Simulation summary

Q: What does r²SCAN+rVV10 give for CaAl2Si2-type BaCd2As2 in P-3m1?
A: The density is 6.25 g/cm³, the energy above competing phases is -87 meV/atom and the cohesive energy is 3.00 eV/atom.

Task: estimate the MS2 result for a neutral Pd-on-Ti antisite in TiPtPd2Si4 in Pm (32-atom cell).
Answer: density of states within about 0.4 eV of the Fermi level 0.360 states/eV per atom

Q: What does r²SCAN+U give for Na2Mn3F12 in R-3?
A: The theoretical band gap is 1.5 eV.

Task: estimate the r2SCAN result for orthorhombic Rb4NaYO4 in P2_12_12, No. 18.
Answer: density 3.91 g/cm³ and cohesive energy 3.80 eV/atom